{"compound": "hexagonal H1 I2 La1", "space_group": "#194", "method": "r2SCAN+D3(BJ)", "unit cell volume (Z = 2) [Å³]": 240.0}
{"compound": "trigonal Ge1 O6 Pd1 Te1", "space_group": "#149", "method": "r2SCAN", "volume of the conventional unit cell [Å³]": 102.9, "number of formula units Z": 1}
{"compound": "rhombohedral Bi1 Cs1 F6 K1 Rb1", "space_group": "#146", "method": "PBEsol", "unit-cell volume (hexagonal axes) [Å³]": 645.0, "number of formula units Z": 3}
{"compound": "rhombohedral C2 Sc1 Ta1", "space_group": "#166", "method": "r2SCAN", "unit cell volume (hexagonal axes) [Å³]": 140.3, "number of formula units Z": 3, "volume per atom [Å³]": 11.69}
{"compound": "Y4SeS5", "space_group": "Cm", "method": "PBEsol", "volume of the conventional unit cell (20 atoms) [Å³]": 508.4, "volume per atom [Å³]": 25.42}
{"compound": "Heusler Co2FeSi", "method": "LDA", "unit cell volume (Z = 4) [Å³]": 165.2, "volume per atom [Å³]": 10.33}
{"compound": "Ti2NbSb", "space_group": "Ama2", "method": "r2SCAN", "cell volume [Å³]": 285.8, "number of formula units Z": 4}
{"compound": "monoclinic Ge2 Sn1 Sr2", "space_group": "#10", "method": "optB88-vdW", "conventional cell volume [Å³]": 147.8, "number of atoms in the cell": 5, "volume per atom [Å³]": 29.56}